Computed values

At the r2SCAN meta-GGA level, a single rhenium impurity atom in ZrSi2-type hafnium disilicide shows a solution energy of Re relative to its pure element of 1.24 eV, an E_sol(Re) at the solubility limit of 2.40 eV and a change in crystal volume on incorporating a single rhenium impurity of -6.1 Å^3.